r2SCAN+rVV10 predicts that orthorhombic TlCaBrCl2 (space group #63) has a hole mass (along b) of 1.6 m_e, a hole mass (along a) of 2.4 m_e and a hole mass (along c) of 3.1 m_e.
r2SCAN predicts that epsilon-Fe2N-type divanadium carbide has a lowest optical phonon at the zone centre (negative if imaginary) of 190.8 cm⁻¹.
r2SCAN predicts that rhombohedral TlIO3 (thallium(I) iodate) (space group #160) has a vibrational free energy (50 K) of 47 meV/atom, a vibrational free energy (100 K) of 40 meV/atom, a vibrational free energy (200 K) of 16 meV/atom, a vibrational free energy (298 K) of -17 meV/atom, a vibrational free energy (600 K) of -156 meV/atom and a vibrational free energy (1000 K) of -398 meV/atom.
r2SCAN+rVV10 predicts that orthorhombic TlCuNpTe3 (space group #63) has a largest spin moment within a sphere of 3.35 μB.
HSE06 gives cubic Na2Si (space group #227) a theoretical band gap of 0.00 eV.
r2SCAN + SOC gives CoZr6Cl15 (space group Im-3m) a conduction spin splitting coefficient α of 0.00 eV Å.
r2SCAN predicts that melilite-type Na2ZnV2O7 has a formation energy of -2.35 eV/atom.
r2SCAN, from the elastic constants predicts that orthorhombic Lu2CrTh3O12 (space group #65) has a longitudinal sound speed of a polycrystal of 5.36 km/s, a shear sound speed of a polycrystal of 2.58 km/s and a Debye temperature from the elastic constants of 352 K.